First-principles data

Crystal, Symmetry, Functional, Remark, E − E(I4̄2m ordering) [meV atom⁻¹]
orthorhombic Cd₂GeSe₄, "Ama2, #40", DFT (PBEsol), doubtful: it relaxed to a cell whose proportions differ from the given one's by over 8%, 88.45